DFT results

Crystal  Symmetry  Theory  Result
Pd13S4  P-42m  DFT (r2SCAN)  unit cell volume 293.8 Å³; number of formula units Z 1; volume per atom 17.28 Å³
MgBe2H6  Ibam, no. 72  r2SCAN+rVV10  unit cell volume (36 atoms) 338.8 Å³
TlYCo2O6  Pmc21, no. 26  r2SCAN+U  unit cell volume 206.0 Å³; number of formula units Z 2
Ba3Mn2Cd4Sb6  I4/mmm  r2SCAN+rVV10  unit cell volume (30 atoms) 885.9 Å³
Mn3Fe3Sn2  P-6m2  vdW-DF-C09  unit cell volume (Z = 1) 106.4 Å³
BeO  F-43m  DFT (PBEsol)  unit cell volume 54.57 Å³; number of atoms in the cell 8
scandium orthoniobate  P-4m2, no. 115  DFT (PBE)  unit cell volume (6 atoms) 65.02 Å³
ordered CdS0.5Te0.5  P3m1, no. 156  SevenNet-0 (machine-learned potential)  unit cell volume 124.5 Å³; number of atoms in the cell 4; volume per atom 31.11 Å³
MoPt3P5  P3m1  r2SCAN+rVV10  unit cell volume 150.0 Å³; number of atoms in the cell 9
ordered Cs0.2Li0.8Br0.2Cl0.8  Amm2, no. 38  DFT (r2SCAN)  unit cell volume 485.6 Å³; number of atoms in the cell 20; volume per atom 24.28 Å³
W4C3  R-3m, no. 166  DFT (PBEsol)  unit cell volume (hexagonal axes) 234.9 Å³; number of atoms in the cell 21
Ca3MgHf2Zr2O12  P42/n, no. 86  DFT (r2SCAN)  unit cell volume (40 atoms) 502.4 Å³; volume per atom 12.56 Å³
copper disulphide  Pa-3, no. 205  PET-OMAD-S (machine-learned potential)  unit cell volume (Z = 4) 185.7 Å³; volume per atom 15.48 Å³
Cu16Zn7CrSn8S32  C2, no. 5  HSEsol  unit cell volume 2504 Å³; number of atoms in the cell 128
Hf2Pd2Zn3  C2/m  DFT (r2SCAN)  unit cell volume (Z = 2) 230.4 Å³; volume per atom 16.46 Å³
Sn2TiS2Se4  P-3m1  r2SCAN+D3(BJ)  unit cell volume (Z = 1) 215.5 Å³